Simulation summary

Calculations on AgScC$_{2}$O$_{6}$ (C2/c, no. 15) with r2SCAN meta-GGA yield a c$_{v}$ at 298 K of 0.583 J/g·K.

Calculations on CoMnTiSi (F-43m, no. 216) with r2SCAN meta-GGA yield a c$_{v}$ at 298 K of 0.447 J/g·K.

With r²SCAN+U, we obtain for BaNiF4 (Cmc21) a c$_{v}$ at 298 K of 0.486 J/g·K.

With r²SCAN+rVV10, we obtain for Pb$_{3}$SbBr$_{3}$ (P2$_{1}$/m, no. 11) a c$_{v}$ at 298 K of 0.175 J/g·K.

Calculations on Pd$_{3}$Sr$_{2}$O$_{8}$ (R-3m, no. 166) with r2SCAN meta-GGA yield a c$_{v}$ at 298 K of 0.395 J/g·K.

With r²SCAN+rVV10, we obtain for CaHPO$_{3}$·H$_{2}$O (P2$_{1}$/c, no. 14) a c$_{v}$ at 298 K of 0.898 J/g·K.

Calculations on Y$_{5}$Gd$_{11}$O$_{24}$ (C2, no. 5) with r2SCAN meta-GGA yield a c$_{v}$ at 298 K of 0.322 J/g·K.

Calculations on NiZnF$_{6}$ (R-3, no. 148) with r²SCAN+U yield a c$_{v}$ at 298 K of 0.668 J/g·K.

With r2SCAN meta-GGA, we obtain for Cu2MnSiS4 (I-42m) a c$_{v}$ at 298 K of 0.517 J/g·K.

With r2SCAN meta-GGA, we obtain for ScAgSrSe$_{2}$S (Cmcm, no. 63) a c$_{v}$ at 298 K of 0.332 J/g·K.

Calculations on AuYGeS$_{3}$ (Pnma, no. 62) with r2SCAN meta-GGA yield a c$_{v}$ at 298 K of 0.306 J/g·K.

Calculations on MgAgP$_{2}$O$_{7}$ (C2, no. 5) with r2SCAN meta-GGA yield a c$_{v}$ at 298 K of 0.593 J/g·K.